{"compound": "Heusler ScCo₂Sn", "system": "double counting: fixed, bands: r2scan, kelvin: 600", "method": "r2SCAN+DMFT at 600 K with a fixed double counting", "resistivity change with the assumed scattering rate scaled by 0.1 [%]": 52}
{"compound": "Mn₆AlGe", "space_group": "P4/mmm", "method": "r2SCAN+DMFT at 600 K with a fixed double counting", "resistivity change with the assumed scattering rate scaled by 0.1 [%]": 0.00, "S²σ (paramagnetic, DMFT, T = 600 K) [μW/(cm K²)]": 0.1, "κel (DMFT, PM phase, T = 600 K) [W/(m K)]": 8.0}